Calculated properties

Compound  Symmetry  Functional  Hill shear modulus [GPa]  Isotropic Young's modulus in the Voigt–Reuss–Hill (VRH) scheme [GPa]  c$_{11}$ [GPa]  c$_{12}$ [GPa]  c$_{13}$ [GPa]  c$_{33}$ [GPa]
RbGaBiH  P3m1  optB88-vdW  14.03  35.05  55.87  18.42  12.17  27.24